Mg3Ag2Ga2 intermetallic (space group Immm, orthorhombic) by DFT (r2SCAN) -> intensity reflection coefficient at 450 nm 76 %, intensity reflection coefficient at 550 nm 77 %, intensity reflection coefficient at 633 nm 74 %, intensity reflection coefficient at 650 nm 73 %